DFT results

K5CuO2Se (space group P4/mmm) / r2SCAN+rVV10 / volume of the unit cell: 239.7 Å³ / number of formula units Z: 1 / volume per atom: 26.63 Å³
K2Nb5O9 (space group P4/mmm) / r²SCAN / volume of the unit cell: 206.7 Å³ / number of atoms in the cell: 16
TaTiCo$_6$ intermetallic (space group P-6m2) / PBEsol / volume of the unit cell: 90.22 Å³ / number of atoms in the cell: 8
Al$_3$Ga$_2$NPAs$_3$ (space group Cm) / PET-OMat-S (machine-learned potential) / volume of the unit cell (Z = 2): 402.2 Å³
MgZn8 (space group I4/mmm) / r²SCAN / volume of the unit cell (Z = 2): 267.8 Å³
CrV$_2$O$_4$ (chromium vanadium oxide) (space group P4$_1$22) / r2SCAN+U / volume of the unit cell (Z = 4): 299.3 Å³
orthorhombic LuFeO$_3$ / r2SCAN+U / volume of the unit cell: 219.2 Å³ / number of atoms in the cell: 20
Ca$_3$N (calcium nitride) (space group P-3m1) / PBEsol / volume of the unit cell: 107.6 Å³ / number of formula units Z: 1 / volume per atom: 26.89 Å³
TiNbAl$_2$ intermetallic (space group Fm-3m) / optB88-vdW / volume of the unit cell: 263.6 Å³ / number of atoms in the cell: 16
ScAgNiGa (space group P63mc) / PET-OMat-S (machine-learned potential) / volume of the unit cell (Z = 2): 133.8 Å³
Ta$_2$Ru intermetallic (space group I4/mmm) / r²SCAN / volume of the unit cell: 98.88 Å³ / number of formula units Z: 2 / volume per atom: 16.48 Å³
LaPd$_3$Zn$_9$ intermetallic (space group C2/m) / r²SCAN / volume of the unit cell: 418.3 Å³ / number of atoms in the cell: 26